Calculated properties

We ran PET-OMAD-S (machine-learned potential) on ellisite (Tl3AsS3) and found that its unit cell volume (hexagonal axes) is 537.1 Å³ and its number of atoms in the cell is 21.
We ran PBEsol on InAl2BP4 [P3m1, No. 156] and found that its unit cell volume is 154.6 Å³ and its number of formula units Z is 1.
When CsLiAg4Bi2 [P3m1, No. 156] is calculated with PBEsol, the unit cell volume (8 atoms) is 219.1 Å³.
We ran r²SCAN+D3 on OsCl3 [P63/mcm] and found that its unit cell volume (Z = 2) is 181.8 Å³ and its volume per atom is 22.72 Å³.
We ran r²SCAN+rVV10 on K2Ag2SnSe4 [P2/c, No. 13] and found that its unit cell volume is 494.5 Å³ and its number of atoms in the cell is 18.
When In3GaP4 [R3m, No. 160] is calculated with RPBE, the unit cell volume (hexagonal axes, 24 atoms) is 627.1 Å³.
When ringwoodite (magnesium orthosilicate) is calculated with PBE+U, the unit cell volume (56 atoms) is 546.3 Å³.
When NiTa2O6 [P42/mnm] is calculated with r²SCAN+U, the unit cell volume is 203.9 Å³ and the number of formula units Z is 2.
We ran r²SCAN+rVV10 on Ba3Hf2PbO9 [P-3m1, No. 164] and found that its unit cell volume is 221.8 Å³ and its number of atoms in the cell is 15.
When fcc nickel is calculated with PBE, the unit cell volume is 43.48 Å³ and the number of atoms in the cell is 4.
We ran r2SCAN on CsLaTe2 [R3m, No. 160] and found that its unit cell volume (hexagonal axes) is 528.9 Å³ and its number of atoms in the cell is 12.
We ran rigid-ion Morse (force field) on SnGeO4 [P-421m, No. 113] and found that its unit cell volume is 127.5 Å³ and its number of formula units Z is 2.
When MgCd2S3 [Cmc21, No. 36] is calculated with PET-OMAD-S (machine-learned potential), the unit cell volume is 575.2 Å³ and the number of formula units Z is 4.
We ran r²SCAN+rVV10 on KSiTe [Fm-3, No. 202] and found that its unit cell volume is 8026 Å³ and its number of formula units Z is 80.
We ran r2SCAN on MgAuF6 [R-3, No. 148] and found that its unit cell volume (hexagonal axes) is 304.6 Å³, its number of formula units Z is 3 and its volume per atom is 12.69 Å³.
We ran PBEsol on Mg4SeTe3 [Cmmm, No. 65] and found that its unit cell volume is 390.1 Å³, its number of atoms in the cell is 16 and its volume per atom is 24.38 Å³.
We ran r2SCAN on Ba3InO [Imma, No. 74] and found that its unit cell volume (20 atoms) is 667.8 Å³.
We ran GFN1-xTB (tight binding) on Ge7Sn9 [P3m1, No. 156] and found that its unit cell volume is 463.9 Å³ and its number of formula units Z is 1.
When ScWN3 [Pm] is calculated with PET-MAD-S 1.6 (machine-learned potential), the unit cell volume is 68.83 Å³, the number of atoms in the cell is 5 and the volume per atom is 13.77 Å³.
When Sc2AlGaO6 [R3] is calculated with PBEsol, the unit cell volume (hexagonal axes) is 306.1 Å³ and the number of formula units Z is 3.
When Ni3Al4 [C2/m, No. 12] is calculated with PBEsol, the unit cell volume (14 atoms) is 196.4 Å³.
We ran PBEsol on InAlO3 [R3c] and found that its unit cell volume (hexagonal axes) is 306.1 Å³, its number of formula units Z is 6 and its volume per atom is 10.20 Å³.
We ran r²SCAN+rVV10 on BeSiS3 [I-42d, No. 122] and found that its unit cell volume is 715.2 Å³, its number of atoms in the cell is 40 and its volume per atom is 17.88 Å³.
When Zn2NiSeO6 [C2/c, No. 15] is calculated with r²SCAN+U, the unit cell volume is 420.8 Å³ and the number of formula units Z is 4.